Crystal, Space group, Theory, Result
LiMnP, P-62m, r2SCAN, unit cell volume 128.3 Å³; number of atoms in the cell 9
BaAgAl2Sn, P4/nmm, r2SCAN, unit cell volume 253.5 Å³; number of atoms in the cell 10
CoPt2Si6, P-3m1, PBEsol, conventional cell volume (9 atoms) 132.4 Å³
AgCN, P6mm, rev-vdW-DF2, unit cell volume (Z = 1) 52.41 Å³
rock-salt lutetium(III) nitride, -, PET-MAD-S 1.6 (machine-learned potential), volume of the unit cell (Z = 4) 104.7 Å³
HfTi2O6, P-31m, MACE-MPA-0+D3(BJ) (machine-learned potential), unit cell volume 99.42 Å³; number of formula units Z 1
MgZn2O3, Cm, PET-OMat-S (machine-learned potential), volume of the unit cell (Z = 4) 296.3 Å³
Al4NP2Sb, Pmm2, PBEsol, unit cell volume 151.8 Å³; number of atoms in the cell 8; volume per atom 18.98 Å³